Simulation summary

Crystal; Symmetry; Case; Functional; Remark; Result
Ir2ScY2; C2/m; -; DFT-r2SCAN; -; energy of formation -0.85 eV/atom
R3c BiFeO3(11-20) on P42/mnm SnO2(100); -; -; r2SCAN+rVV10 with HSE06 band edges; -; "valence offset (film less substrate) 0.91 eV; conduction offset (film less substrate) 1.43 eV"
Ti2GeO6; P42/mnm; Sb substituting for Ti, 1 in 8; DFT-HSE06; doubtful: it includes the strain energy of another functional's geometry; substitution energy 6.20 eV
AlAuS2; P2/c; -; r2SCAN+rVV10; -; hole mass (harmonic mean over directions) 0.362 m_e
Hf3O; R-3c; -; r2SCAN, from the optical spectrum; -; plasma energy of the free electrons 2.21 eV
SnPbK2Cl6; R3; -; r2SCAN+rVV10 shifted to the HSE06 gap; -; "refractive index at long wavelengths 1.89; electronic permittivity 3.56; refractive index at 589 nm 1.96; birefringence at long wavelengths 0.036; birefringence at 589 nm 0.042; Abbe number 15"
ordered GaAl2O5; Pnnm; conduction-band electrons; r2SCAN with spin–orbit coupling; -; "highest power factor over relaxation time (600 K) 11 ×10¹⁰ W/(m K² s); highest power factor over relaxation time (900 K) 11 ×10¹⁰ W/(m K² s)"
TaBiBa2O6; R-3; Be-for-Bi substitution (BeBi), 1 out of 4; DFT-r2SCAN; -; "lattice constant a 5.979 Å; lattice constant c 14.83 Å; mean distance from the doped site to its 6 nearest neighbours 2.343 Å; change in volume per atom -2.993 %"